DFT results

| formula | symmetry | theory | result |
|---|---|---|---|
| Au (gold) | - | optB88-vdW | unit cell volume 71.78 Å³; number of atoms in the cell 4; volume per atom 17.95 Å³ |
| tetragonal Pt5NiCo3 | #107 | r2SCAN meta-GGA | unit cell volume (Z = 2) 243.2 Å³ |
| tetragonal Mn2PaSi2C | #123 | r2SCAN meta-GGA | unit cell volume (6 atoms) 82.56 Å³; volume per atom 13.76 Å³ |
| CoPt | P63/mmc | DFT (PBEsol) | unit cell volume (4 atoms) 52.30 Å³ |
| orthorhombic Al6Cu5Ir | #47 | DFT (PBE) | unit cell volume (12 atoms) 161.7 Å³ |
| Na3Cd3RuO8 | R-3m | r2SCAN meta-GGA | unit cell volume (hexagonal axes) 604.8 Å³; number of formula units Z 3; volume per atom 13.44 Å³ |
| monoclinic Nb2PdO6 | #15 | r2SCAN+U | unit cell volume (Z = 4) 554.8 Å³ |
| WCuNi6 | P4/mmm | EAM (force field) | unit cell volume (8 atoms) 91.28 Å³; volume per atom 11.41 Å³ |